Calculations on AgBiS2 in P3121 with PBE yield a total spin moment of 0.00 μB per formula unit.

Calculations on Ti2Nb2CrN5 in R3m with HSE06 (remark: another spin order may be lower) yield a total spin moment of 2.26 μB per formula unit.

With r2SCAN+rVV10, we obtain for RbIF2 in Pa-3 a total spin moment of 0.00 μB per formula unit.

Calculations on Nb5Te2 in I4/mmm with rev-vdW-DF2 yield a total spin moment of 0.00 μB per formula unit.

With r2SCAN+rVV10, we obtain for LiMo3Se3 in Imma a total spin moment of 0.00 μB per formula unit.

With r2SCAN, we obtain for MgTi7O12 in C2/c a total spin moment of 5.83 μB per formula unit.

With r2SCAN, we obtain for Bi15Sc16HfS48 in R3 (remark: the magnetic order is undecided) a total spin moment of 1.00 μB per formula unit.

With PBEsol, we obtain for MnTa2W2Cr in C2/m (remark: another spin order may be lower) a total spin moment of 0.87 μB per formula unit.

With r2SCAN+rVV10, we obtain for Cs2CdPdF6 in Fm-3m a total spin moment of 0.00 μB per formula unit.

With r2SCAN+rVV10, we obtain for PbS in C2/m a total spin moment of 0.00 μB per formula unit.

Calculations on LiCdTaS4 in I-4 with r2SCAN yield a total spin moment of 0.00 μB per formula unit.

Calculations on RbZnSb in P4/nmm with r2SCAN+rVV10 yield a total spin moment of 0.00 μB per formula unit.